Calculated properties

We ran DFT-r2SCAN on trigonal Sr3Ag2Zn2P4 [No. 164] and found that its shear modulus is 40.6 GPa, its elastic modulus (E) is 101 GPa, its Poisson's ratio is 0.24, its mass per unit volume is 4.97 g/cm3, its bulk modulus (K) is 63.5 GPa and its universal elastic anisotropy index is 0.10.

When monoclinic Mg2Pd2Al3 [No. 12] is calculated with DFT-r2SCAN, the shear modulus is 52.0 GPa, the elastic modulus (E) is 132 GPa, the Poisson's ratio is 0.26, the mass per unit volume is 4.75 g/cm3, the bulk modulus (K) is 90.8 GPa and the universal elastic anisotropy index is 0.83.